Q: What does r2SCAN give for monoclinic GaSiSn2Bi2 (space group Pm)?
A: The unit-cell volume (Z = 1) is 160.6 Å³.

Task: estimate the PBEsol result for monoclinic WMoSn2O10 (space group Pm).
Answer: volume of the unit cell (14 atoms) 225.3 Å³ and volume per atom 16.09 Å³

Task: estimate the HSE06 result for cubic Zr4C3O (space group Pm-3m).
Answer: unit-cell volume 100.7 Å³, number of formula units Z 1 and volume per atom 12.59 Å³

Task: estimate the PBEsol result for tetragonal GeBiSbTe4 (space group I-4m2).
Answer: unit-cell volume (Z = 2) 442.2 Å³